1. As2AuCa2Cu in P-6m2, hexagonal: r²SCAN theoretical E_g^SOC 0.00 eV
2. As2BiPd8 in P-1, triclinic: r²SCAN theoretical E_g^SOC 0.00 eV
3. LaPd2Sn2 in P4/nmm, tetragonal: r²SCAN theoretical E_g^SOC 0.00 eV
4. AuBaIn6 in P4/mmm, tetragonal: r²SCAN theoretical E_g^SOC 0.00 eV
5. SnAs2 in Pa-3: r2SCAN+rVV10 theoretical E_g^SOC 0.00 eV
6. AlAuPt6 in P4/mmm, tetragonal: r²SCAN theoretical E_g^SOC 0.00 eV
7. tellurium in Pm-3m, cubic: r2SCAN+rVV10 theoretical E_g^SOC 0.00 eV [experiment: Te (hexagonal, P3121): band gap 0.33 eV]
8. Ag2MgTeS4 in Imma: HSE theoretical E_g^SOC 0.00 eV
9. Ga9Pt2Y3 in Immm, orthorhombic: r²SCAN theoretical E_g^SOC 0.00 eV
10. CoPt9V2 in P4/mmm, tetragonal: r²SCAN theoretical E_g^SOC 0.00 eV
11. ordered Hf0.5Ti1.5Pd in P4mm, tetragonal: r²SCAN theoretical E_g^SOC 0.00 eV
12. InPt2Rh in I-4m2, tetragonal: r²SCAN theoretical E_g^SOC 0.00 eV
13. Ga4Ir3PtSr2 in P-4m2, tetragonal: r²SCAN theoretical E_g^SOC 0.00 eV
14. SbSc5Zn2 in I4/mcm, tetragonal: r²SCAN theoretical E_g^SOC 0.00 eV
15. IrPt4 in R-3m: r²SCAN theoretical E_g^SOC 0.00 eV
16. Na3LiSb2S6 in C2/m: HSE theoretical E_g^SOC 0.00 eV